First-principles data

| Formula | Space group | Case | Method | Tensile surface stress averaged over directions [N/m] |
|---|---|---|---|---|
| tetragonal URhGa5 | #123 | (001) facet, top layer a half layer of Rh, then 2 Ga | r²SCAN | -0.3 |
| Y2IrGe2 | C2/m | (001) surface, ending in YGe over YIr | r²SCAN | 1.3 |
| Sc4SeS5 | C2/m | (001) surface, ending in half a plane of S over S and Sc | r²SCAN | -0.3 |
| Rb2Ni(SeO4)2·6H2O | P21/c | (010) surface, ending in O over OH | r2SCAN+U | 0.2 |
| La | Im-3m | (100) surface, ending in La over La | r²SCAN | 2.4 |
| monoclinic SrRhSb | #14 | (100) facet, top layer Sr, then Sb | r2SCAN+rVV10 | 1.4 |
| HfNi2Pt | P4/mmm | (111) surface, ending in HfNi2Pt over HfNi2Pt | r²SCAN | 3.0 |
| Pr2AuP3 | Pnma | (001) surface, ending in Pr over 2 P | r²SCAN | -0.4 |
| RuPSe | P21/c | (100) surface, ending in Se over Ru | r²SCAN | 1.3 |
| C8H9CoNO6 | P-1 | (010) surface, ending in H over H, O and H | r2SCAN+rVV10 | 0.2 |
| tetragonal Ba2Pd3AgIn4 | #115 | (112) facet, top layer PdIn, then Ba2PdAgIn2 | r²SCAN | 0.5 |
| chalcopyrite copper gallium ditelluride | #122 | (110) facet, top layer CuGaTe2, then CuGaTe2 | r2SCAN+rVV10 | 0.4 |
| hexagonal ZrBe5 | #191 | (10-11) facet, top layer a half layer of Be, then Be and ZrBe2 | r²SCAN | 1.7 |
| orthorhombic In2Te | #63 | (010) facet, top layer Te, then In | r2SCAN+rVV10 | 0.7 |
| monoclinic Ba3V4O13 | #15 | (100) facet, top layer Ba, then 2 O | r²SCAN | 0.1 |
| tetragonal ZrCuGeAs | #129 | (112) facet, top layer As, then Zr | r²SCAN | 2.2 |
| TaNi2 | I4/mmm | (001) surface, ending in Ni over Ta | r²SCAN | 2.5 |
| TaNbO5 | Cc | (010) surface, ending in 2 O over O | r²SCAN | 2.4 |
| La2NiGa10 | I4/mmm | (116) surface, ending in Ga over 3 Ga | r²SCAN | 2.8 |
| monoclinic Ba2SiTe2Se2 | #11 | (001) facet, top layer Ba, then Te | r2SCAN+rVV10 | 0.3 |
| orthorhombic zinc tantalate | - | (001) facet, top layer 2 O, then O | r²SCAN | -1.8 |
| tetragonal MgPd5As | #123 | (001) facet, top layer a half layer of As, then 2 Pd | r²SCAN | 0.6 |
| orthorhombic SrPtIn4 | #63 | (010) facet, top layer a half layer of In, then In | r²SCAN | 0.4 |
| tetragonal ZrTaSb | #139 | (110) facet, top layer a half layer of Ta, then ZrSb | r²SCAN | 1.9 |